First-principles data

r²SCAN+rVV10 predicts that glassy C48B26N26 (mass density 2.574 g cm⁻³) (remark: a learned potential made the glass) has a pressure of 5.5 GPa.